Computed values

r2SCAN meta-GGA gives Sr2Rh5Zn5 (Pmmm, No. 47) a ħω_p of 3.77 eV, a r.m.s. Fermi speed of 4.79 ×10⁵ m/s, a bulk resistivity × electron mean free path of 18.2 ×10⁻¹⁶ Ω m², a min. plasma freq. of 2.90 eV, a maximum plasma frequency of 4.95 eV and a resistivity × MFP along the best axis of 11.6 ×10⁻¹⁶ Ω m².
r2SCAN meta-GGA gives TiVZn2 (P4/mmm, No. 123) a ħω_p of 3.09 eV, a r.m.s. Fermi speed of 2.91 ×10⁵ m/s, a bulk resistivity × electron mean free path of 16.9 ×10⁻¹⁶ Ω m², a min. plasma freq. of 1.99 eV, a maximum plasma frequency of 3.51 eV and a resistivity × MFP along the best axis of 13.3 ×10⁻¹⁶ Ω m².
r2SCAN meta-GGA predicts that YScCu2 (P4/mmm, No. 123) has a ħω_p of 5.14 eV, a r.m.s. Fermi speed of 5.78 ×10⁵ m/s, a bulk resistivity × electron mean free path of 11.1 ×10⁻¹⁶ Ω m², a min. plasma freq. of 5.05 eV, a maximum plasma frequency of 5.32 eV and a resistivity × MFP along the best axis of 10.1 ×10⁻¹⁶ Ω m².
r2SCAN meta-GGA gives ZrTaSb (I4/mmm, No. 139) a ħω_p of 3.24 eV, a r.m.s. Fermi speed of 4.34 ×10⁵ m/s, a bulk resistivity × electron mean free path of 21.6 ×10⁻¹⁶ Ω m², a min. plasma freq. of 2.30 eV, a maximum plasma frequency of 3.62 eV and a resistivity × MFP along the best axis of 17.6 ×10⁻¹⁶ Ω m².
r2SCAN+rVV10 gives Ba6Se5 (C2/m, No. 12) a ħω_p of 1.78 eV, a r.m.s. Fermi speed of 3.49 ×10⁵ m/s, a bulk resistivity × electron mean free path of 56.6 ×10⁻¹⁶ Ω m², a min. plasma freq. of 1.58 eV, a maximum plasma frequency of 2.04 eV and a resistivity × MFP along the best axis of 42.8 ×10⁻¹⁶ Ω m².
r2SCAN meta-GGA gives Hf4BiSbAs2 (P-6m2, No. 187) a ħω_p of 2.40 eV, a r.m.s. Fermi speed of 4.46 ×10⁵ m/s, a bulk resistivity × electron mean free path of 42.7 ×10⁻¹⁶ Ω m², a min. plasma freq. of 1.99 eV, a maximum plasma frequency of 2.58 eV and a resistivity × MFP along the best axis of 36.9 ×10⁻¹⁶ Ω m².
r2SCAN meta-GGA predicts that Ba2Pt4Ga3Sn (P-4m2) has a ħω_p of 4.21 eV, a r.m.s. Fermi speed of 5.38 ×10⁵ m/s, a bulk resistivity × electron mean free path of 16.0 ×10⁻¹⁶ Ω m², a min. plasma freq. of 2.27 eV, a maximum plasma frequency of 4.90 eV and a resistivity × MFP along the best axis of 11.9 ×10⁻¹⁶ Ω m².
r2SCAN meta-GGA gives TiNi5Zn2 (I4/mmm, No. 139) a ħω_p of 3.17 eV, a r.m.s. Fermi speed of 2.58 ×10⁵ m/s, a bulk resistivity × electron mean free path of 14.0 ×10⁻¹⁶ Ω m², a min. plasma freq. of 3.02 eV, a maximum plasma frequency of 3.46 eV and a resistivity × MFP along the best axis of 13.9 ×10⁻¹⁶ Ω m².
r2SCAN meta-GGA gives AgHf4S8 (F-43m, No. 216) a ħω_p of 2.26 eV, a r.m.s. Fermi speed of 3.93 ×10⁵ m/s and a bulk resistivity × electron mean free path of 38.5 ×10⁻¹⁶ Ω m².
r2SCAN meta-GGA predicts that Ag3Sn (I4/mmm, No. 139) has a ħω_p of 6.98 eV, a r.m.s. Fermi speed of 10.6 ×10⁵ m/s, a bulk resistivity × electron mean free path of 11.4 ×10⁻¹⁶ Ω m², a min. plasma freq. of 6.49 eV, a maximum plasma frequency of 7.22 eV and a resistivity × MFP along the best axis of 10.9 ×10⁻¹⁶ Ω m².
r2SCAN meta-GGA gives Y4Ag3In (R-3m, No. 166) a ħω_p of 3.73 eV, a r.m.s. Fermi speed of 4.22 ×10⁵ m/s, a bulk resistivity × electron mean free path of 16.1 ×10⁻¹⁶ Ω m², a min. plasma freq. of 3.71 eV, a maximum plasma frequency of 3.76 eV and a resistivity × MFP along the best axis of 16.0 ×10⁻¹⁶ Ω m².
r2SCAN meta-GGA gives Ag3BSe4 (Pmn21, No. 31) a ħω_p of 2.63 eV, a r.m.s. Fermi speed of 2.85 ×10⁵ m/s, a bulk resistivity × electron mean free path of 21.1 ×10⁻¹⁶ Ω m², a min. plasma freq. of 2.04 eV, a maximum plasma frequency of 3.46 eV and a resistivity × MFP along the best axis of 12.6 ×10⁻¹⁶ Ω m².
r2SCAN meta-GGA predicts that V6Fe5Ru (Immm, No. 71) has a ħω_p of 3.83 eV, a r.m.s. Fermi speed of 2.71 ×10⁵ m/s, a bulk resistivity × electron mean free path of 9.79 ×10⁻¹⁶ Ω m², a min. plasma freq. of 3.38 eV, a maximum plasma frequency of 4.20 eV and a resistivity × MFP along the best axis of 8.22 ×10⁻¹⁶ Ω m².
r2SCAN meta-GGA predicts that CaPd2Zn10 (Fmmm, No. 69) has a ħω_p of 5.83 eV, a r.m.s. Fermi speed of 7.72 ×10⁵ m/s, a bulk resistivity × electron mean free path of 12.1 ×10⁻¹⁶ Ω m², a min. plasma freq. of 5.39 eV, a maximum plasma frequency of 6.14 eV and a resistivity × MFP along the best axis of 11.2 ×10⁻¹⁶ Ω m².
r2SCAN meta-GGA gives TaRh5Zn4 (P4/mmm, No. 123) a ħω_p of 4.09 eV, a r.m.s. Fermi speed of 4.87 ×10⁵ m/s, a bulk resistivity × electron mean free path of 15.0 ×10⁻¹⁶ Ω m², a min. plasma freq. of 3.37 eV, a maximum plasma frequency of 4.41 eV and a resistivity × MFP along the best axis of 12.7 ×10⁻¹⁶ Ω m².
r2SCAN meta-GGA gives MnCo5Pt6 (P2/m) a ħω_p of 5.36 eV, a r.m.s. Fermi speed of 4.99 ×10⁵ m/s, a bulk resistivity × electron mean free path of 11.2 ×10⁻¹⁶ Ω m², a min. plasma freq. of 4.88 eV, a maximum plasma frequency of 5.65 eV and a resistivity × MFP along the best axis of 9.62 ×10⁻¹⁶ Ω m².
r2SCAN meta-GGA gives La6RhAu3 (P21/c, No. 14) a ħω_p of 1.64 eV, a r.m.s. Fermi speed of 1.84 ×10⁵ m/s, a bulk resistivity × electron mean free path of 36.9 ×10⁻¹⁶ Ω m², a min. plasma freq. of 1.42 eV, a maximum plasma frequency of 1.93 eV and a resistivity × MFP along the best axis of 29.3 ×10⁻¹⁶ Ω m².
r2SCAN meta-GGA gives Fe4CoSi (P4/mmm, No. 123) a ħω_p of 3.48 eV, a r.m.s. Fermi speed of 3.22 ×10⁵ m/s, a bulk resistivity × electron mean free path of 15.7 ×10⁻¹⁶ Ω m², a min. plasma freq. of 1.06 eV, a maximum plasma frequency of 4.19 eV and a resistivity × MFP along the best axis of 11.0 ×10⁻¹⁶ Ω m².
r2SCAN meta-GGA gives BaPdCuSb2 (P4/nmm, No. 129) a ħω_p of 3.88 eV, a r.m.s. Fermi speed of 5.87 ×10⁵ m/s, a bulk resistivity × electron mean free path of 20.5 ×10⁻¹⁶ Ω m², a min. plasma freq. of 2.74 eV, a maximum plasma frequency of 4.34 eV and a resistivity × MFP along the best axis of 17.0 ×10⁻¹⁶ Ω m².
r2SCAN meta-GGA predicts that NbCr2Ni9 (P4/mmm, No. 123) has a ħω_p of 3.02 eV, a r.m.s. Fermi speed of 2.77 ×10⁵ m/s, a bulk resistivity × electron mean free path of 18.5 ×10⁻¹⁶ Ω m², a min. plasma freq. of 1.97 eV, a maximum plasma frequency of 3.42 eV and a resistivity × MFP along the best axis of 14.3 ×10⁻¹⁶ Ω m².
r2SCAN meta-GGA gives Sr3Ag4Au4 (Immm, No. 71) a ħω_p of 4.29 eV, a r.m.s. Fermi speed of 7.42 ×10⁵ m/s, a bulk resistivity × electron mean free path of 21.6 ×10⁻¹⁶ Ω m², a min. plasma freq. of 3.28 eV, a maximum plasma frequency of 5.03 eV and a resistivity × MFP along the best axis of 15.9 ×10⁻¹⁶ Ω m².
r2SCAN meta-GGA predicts that TiTaNb2Mo (P21/m, No. 11) has a ħω_p of 4.46 eV, a r.m.s. Fermi speed of 3.60 ×10⁵ m/s, a bulk resistivity × electron mean free path of 9.83 ×10⁻¹⁶ Ω m², a min. plasma freq. of 4.19 eV, a maximum plasma frequency of 4.71 eV and a resistivity × MFP along the best axis of 8.84 ×10⁻¹⁶ Ω m².
r2SCAN meta-GGA gives Y4RhSn8 (Pmm2, No. 25) a ħω_p of 3.58 eV, a r.m.s. Fermi speed of 5.34 ×10⁵ m/s, a bulk resistivity × electron mean free path of 21.7 ×10⁻¹⁶ Ω m², a min. plasma freq. of 2.30 eV, a maximum plasma frequency of 4.33 eV and a resistivity × MFP along the best axis of 14.9 ×10⁻¹⁶ Ω m².
r2SCAN meta-GGA predicts that Th2CoNiSi4 (Amm2, No. 38) has a ħω_p of 3.29 eV, a r.m.s. Fermi speed of 4.85 ×10⁵ m/s, a bulk resistivity × electron mean free path of 23.4 ×10⁻¹⁶ Ω m², a min. plasma freq. of 3.00 eV, a maximum plasma frequency of 3.45 eV and a resistivity × MFP along the best axis of 21.9 ×10⁻¹⁶ Ω m².
r2SCAN meta-GGA gives Cu4Au11Zn9 (Cmmm, No. 65) a ħω_p of 6.60 eV, a r.m.s. Fermi speed of 10.2 ×10⁵ m/s, a bulk resistivity × electron mean free path of 12.1 ×10⁻¹⁶ Ω m², a min. plasma freq. of 6.37 eV, a maximum plasma frequency of 6.90 eV and a resistivity × MFP along the best axis of 10.6 ×10⁻¹⁶ Ω m².
r2SCAN meta-GGA gives Ba2Mg2Ga (C2/c, No. 15) a ħω_p of 1.90 eV, a r.m.s. Fermi speed of 2.92 ×10⁵ m/s, a bulk resistivity × electron mean free path of 43.0 ×10⁻¹⁶ Ω m², a min. plasma freq. of 1.41 eV, a maximum plasma frequency of 2.35 eV and a resistivity × MFP along the best axis of 30.6 ×10⁻¹⁶ Ω m².
r2SCAN meta-GGA gives Y9Mg5Pt4 (P4/mmm, No. 123) a ħω_p of 2.65 eV, a r.m.s. Fermi speed of 2.95 ×10⁵ m/s, a bulk resistivity × electron mean free path of 23.0 ×10⁻¹⁶ Ω m², a min. plasma freq. of 2.27 eV, a maximum plasma frequency of 3.26 eV and a resistivity × MFP along the best axis of 16.0 ×10⁻¹⁶ Ω m².
r2SCAN meta-GGA gives Er2Pd2In (P4/mbm, No. 127) a ħω_p of 3.73 eV, a r.m.s. Fermi speed of 4.97 ×10⁵ m/s, a bulk resistivity × electron mean free path of 19.4 ×10⁻¹⁶ Ω m², a min. plasma freq. of 3.26 eV, a maximum plasma frequency of 4.51 eV and a resistivity × MFP along the best axis of 14.8 ×10⁻¹⁶ Ω m².
r2SCAN meta-GGA predicts that YMo2Fe5Co5 (P-1, No. 2) has a ħω_p of 2.47 eV, a r.m.s. Fermi speed of 1.98 ×10⁵ m/s, a bulk resistivity × electron mean free path of 18.6 ×10⁻¹⁶ Ω m², a min. plasma freq. of 2.33 eV, a maximum plasma frequency of 2.56 eV and a resistivity × MFP along the best axis of 16.8 ×10⁻¹⁶ Ω m².
r2SCAN meta-GGA gives MgNiSi (P4/nmm, No. 129) a ħω_p of 6.08 eV, a r.m.s. Fermi speed of 6.57 ×10⁵ m/s, a bulk resistivity × electron mean free path of 9.02 ×10⁻¹⁶ Ω m², a min. plasma freq. of 5.56 eV, a maximum plasma frequency of 6.32 eV and a resistivity × MFP along the best axis of 8.05 ×10⁻¹⁶ Ω m².
r2SCAN meta-GGA gives Fe2Pd3Pt2 (Cmmm, No. 65) a ħω_p of 6.06 eV, a r.m.s. Fermi speed of 5.68 ×10⁵ m/s, a bulk resistivity × electron mean free path of 8.06 ×10⁻¹⁶ Ω m², a min. plasma freq. of 2.01 eV, a maximum plasma frequency of 7.36 eV and a resistivity × MFP along the best axis of 5.52 ×10⁻¹⁶ Ω m².
r2SCAN meta-GGA predicts that Nb2CuIn (P4/mmm, No. 123) has a ħω_p of 4.86 eV, a r.m.s. Fermi speed of 4.24 ×10⁵ m/s, a bulk resistivity × electron mean free path of 9.68 ×10⁻¹⁶ Ω m², a min. plasma freq. of 3.43 eV, a maximum plasma frequency of 5.44 eV and a resistivity × MFP along the best axis of 7.91 ×10⁻¹⁶ Ω m².